| compound | symmetry | experimental value | functional | C$_{V}$ at 50 K [J/(mol K)] | C$_{V}$ at 100 K [J/(mol K)] | C$_{V}$ at 200 K [J/(mol K)] | C$_{V}$ at 298 K [J/(mol K)] | C$_{V}$ at 600 K [J/(mol K)] | C$_{V}$ at 1000 K [J/(mol K)] |
|---|---|---|---|---|---|---|---|---|---|
| Sc$_{4}$C$_{3}$ | #220 | - | DFT (r2SCAN) | 12.6 | 51.1 | 109.2 | 137.2 | 163.8 | 170.1 |
| cubic scandium sesquioxide (Sc2O3) | #206 | heat capacity = 94 J/(mol K) (cubic) | DFT (r2SCAN) | 5.0 | 27.0 | 71.0 | 94.0 | 115.5 | 121.5 |
| Cs$_{2}$NaTlF$_{6}$ | #225 | - | DFT (r2SCAN) | 87 | 157 | 212 | 230 | 244 | 248 |
| Cu$_{3}$AsSe$_{2}$S$_{2}$ | #5 | - | DFT (r2SCAN) | 64.0 | 125.6 | 173.6 | 186.4 | 196.0 | 198.4 |